DFT results

* 1T-hafnium diselenide: optB88-vdW mean atomic volume 25 Å3/atom
* PuIr2Si2 (P4/nmm), (100) surface, 6.1 Å film: PBEsol (remark: not the ground state) work function φ 4.2 eV
* hexagonal LiTaTe2 (P63/mmc, no. 194): PBEsol (remark: without LO-TO splitting) highest optical phonon frequency at Γ 348 cm-1
* tetragonal SrPt2InGe (P4/nmm, no. 129): r²SCAN mean Bader charge on strontium atoms 1.45 e, mean Bader charge on platinum atoms -1.13 e, mean Bader charge on indium atoms 0.45 e, mean Bader charge on germanium atoms 0.36 e
* tetragonal GaZrMoO6 (P42nm, no. 102): r2SCAN+U and HSE06 strongest infrared line wavenumber 475 cm-1, absolute infrared intensity of the most intense band 2591 km/mol, IR intensity summed over all modes 14022 km/mol, max. polar LO freq. 799 cm-1
* trigonal Na2Nb2Se3S (P3m1, no. 156), neutral Na-site vacancy (V_Na) (next to 3 S and 3 Se), 32-atom cell: r²SCAN average displacement of first-nearest-neighbor atoms away from the defect site 0.008 Å, largest atomic shift in the host crystal 0.028 Å
* Zr4GeSi (P4/mcc), (100) surface, ending in half a plane of Ge over Zr: r²SCAN outward relaxation of surface Ge atoms relative to the slab center -0.14 Å
* cubic perovskite cesium manganese chloride: r2SCAN+U+rVV10 per-atom electron population of the occupied Cs(5p) states 6.0, occupied Cs 5p band centre relative to the VBM -5.98 eV, per-atom electron population of the occupied Mn(3d) states 5.2, occupied Mn 3d band centre relative to the VBM -2.40 eV, per-atom electron population of the occupied Cl(3p) states 5.7, occupied Cl 3p band centre relative to the VBM -1.60 eV
* trigonal CaZn2N2 (P-3m1, no. 164): r2SCANh mean atomic volume 12 Å3/atom
* monoclinic MgAs2O6 (C2/c, no. 15): HSE06 theoretical energy band gap 5.1 eV
* 4H-silicon carbide, As-on-Si substitution neighboring an O-on-C substitution (As_Si–O_C): HSE06 (3+/2+) level relative to the valence band maximum 0.09 eV, (3+/2+) level's depth below the conduction band minimum 3.05 eV, (2+/+) level relative to the valence band maximum 0.62 eV, (2+/+) level's depth below the conduction band minimum 2.52 eV
* Li2AgF4 (C2/c): r2SCAN shifted to the HSE06 gap E_onset (direct absorption, α = 1/μm) 3.15 eV, theoretical absorption onset energy minus bandgap 0.04 eV, E_onset (direct absorption, α = 10/μm) 3.15 eV, coefficient of direct absorption for 589 nm light 0.00 per μm, maximum theoretical PV efficiency for a 0.5-micrometer-thick absorber (direct absorption only) 0.8 %
* orthorhombic TiMoGe (Pmm2, no. 25): PBEsol+SOC density of states within about 0.2 eV of the Fermi energy 0.562 states/eV per atom
* orthorhombic Sc4CoPt3 (Pmm2, no. 25): r²SCAN (remark: doubtful) maximum spin magnetic moment on a single atom 0.998 μ_B
* monoclinic Zr2RhNi6 (C2/m, no. 12), (001) facet, 12.0 Å film: r²SCAN average nearest-neighbor distance 2.452 Å, z_max − z_min of the slab's atomic positions 10.11 Å, shortest nearest-neighbor distance 2.321 Å
* tetragonal Cu2MnGaTe4 (I-42m, no. 121): r2SCAN+rVV10 magnetization 0.22 T, spin polarization of the density of states at the Fermi level 94 %
* Na5US5 (C2/m): HSE06 theoretical smallest direct gap 2.67 eV
* rock-salt scandium arsenide (Fm-3m, no. 225), (110) facet, ScAs-terminated, with ScAs beneath: r²SCAN directionally averaged tensile surface stress 1.2 N/m
* trigonal Cd6S5Se (P-3m1, no. 164): HSE03 theoretical energy band gap 0.5 eV
* monoclinic GdRuO4 (C2/c, no. 15): r²SCAN Weiss temperature θ_W -55 K
* monoclinic Na2MnScTe4 (P2/m, no. 10): r2SCAN+rVV10 Te 5p-band center vs. E_F (occupied states) -2.32 eV
* tetragonal KPt4Ge2 (P42/mnm, no. 136): r²SCAN formation energy from the elements -0.4 eV atom⁻¹
* tetragonal V2Pd3 (I4/mmm, no. 139): PET-OMat-S (machine-learned potential) formation energy from the elements -0.2 eV atom⁻¹
* triclinic Nb2W2S7Te (P1, no. 1): optB86b-vdW density of states within about 0.4 eV of the Fermi energy 0.492 states/eV per atom
* orthorhombic AlGa3N4 (Pmm2, no. 25): GFN1-xTB (tight binding) (remark: without LO-TO splitting) highest optical phonon frequency at Γ 515 cm-1
* CuScHfS4 (Imma): r2SCAN + spin-orbit coupling (remark: The undoped crystal's own electrons and holes change the coefficient by 10 μV/K or more up to 10¹⁸ per cm³ at 300 K, up to 10¹⁹ at 600 K and up to 10²⁰ at 900 K, and the second set's often at heavier doping and lower temperature too. Those values, of which some even have their sign reversed, hang on the gap, and on giving electrons and holes the same relaxation time. r2SCAN usually makes a gap too narrow. HSE06 gives these bands a gap of 0.89 eV) intrinsic c-axis conductivity per unit relaxation time (σ_c/τ) at T = 300 K 0.033 ×10¹⁸ per Ω m s, intrinsic c-axis conductivity per unit relaxation time (σ_c/τ) at T = 600 K 0.54 ×10¹⁸ per Ω m s, intrinsic c-axis conductivity per unit relaxation time (σ_c/τ) at T = 900 K 1.7 ×10¹⁸ per Ω m s
* Ni4Ge (P-1): r²SCAN formation energy from the elements -0.1 eV atom⁻¹
* tetragonal KAg2SbS4 (I-42m, no. 121): r2SCAN + spin-orbit coupling (remark: The undoped crystal's own electrons and holes change the coefficient by 10 μV/K or more up to 10¹⁹ per cm³ at 900 K, and the second set's often at heavier doping and lower temperature too. Those values hang on the gap, and on giving electrons and holes the same relaxation time. r2SCAN usually makes a gap too narrow. HSE06 gives these bands a gap of 1.28 eV) σ_a/τ (undoped, 300 K) 7.1e-06 ×10¹⁸ per Ω m s, σ_a/τ (undoped, 600 K) 0.0076 ×10¹⁸ per Ω m s, σ_a/τ (undoped, 900 K) 0.10 ×10¹⁸ per Ω m s, intrinsic c-axis conductivity per unit relaxation time (σ_c/τ) at T = 300 K 4.9e-06 ×10¹⁸ per Ω m s, intrinsic c-axis conductivity per unit relaxation time (σ_c/τ) at T = 600 K 0.0053 ×10¹⁸ per Ω m s, intrinsic c-axis conductivity per unit relaxation time (σ_c/τ) at T = 900 K 0.072 ×10¹⁸ per Ω m s
* tetragonal Ba4CaTe5 (I4/mmm, no. 139), on the lattice of Sr4CaTe5: PBEsol lowest Γ-point phonon frequency excluding acoustic modes (imaginary reported as negative) 21.93 cm-1
* orthorhombic CaAl2O4 (monocalcium aluminate) (Cmcm, no. 63): PBEsol formation energy from the elements -3.0 eV atom⁻¹; vs lab value: CaAl2O4 (amorphous): formation enthalpy = -550 kcal/mol
* tetragonal HfMo2Mn (P4/nmm, no. 129): r²SCAN D_calc 10.66 g cm⁻³, energy relative to competing phases 81 meV/atom, atomization energy per atom 5.27 eV atom⁻¹, density of states at the Fermi level 0.50 per eV per atom
* monoclinic Ba6SnO2 (C2/m, no. 12): r2SCAN+rVV10 total spin magnetization with SOC 0.15 μB per formula unit